First-principles data

PET-OMat-S (machine-learned potential) gives TaMoCoRh in No. 47 a cell volume V of 57.83 Å³ and a number of atoms in the cell of 4.
r²SCAN predicts that AgMo in No. 129 has a cell volume V of 66.81 Å³, a number of formula units Z of 2 and a volume per atom of 16.70 Å³.
r2SCAN+rVV10 predicts that orthorhombic perovskite NaPaO₃ has a cell volume V of 285.8 Å³, a number of atoms in the cell of 20 and a volume per atom of 14.29 Å³.
r²SCAN predicts that YAuGe in No. 63 has a cell volume V (Z = 4) of 256.0 Å³.
r²SCAN predicts that NaLiB₄O₇ (sodium lithium tetraborate) in No. 43 has a cell volume V (208 atoms) of 1912 Å³.
PBEsol gives Cu2CdGeSTe3 in Cm a cell volume V (16 atoms) of 408.7 Å³ and a volume per atom of 25.54 Å³.
PBEsol gives AlGa₃N₂P₂ in No. 6 a cell volume V (8 atoms) of 120.2 Å³.
HSE06 gives Cu₄Cd₂SiGeS₈ in No. 6 a cell volume V of 317.1 Å³, a number of atoms in the cell of 16 and a volume per atom of 19.82 Å³.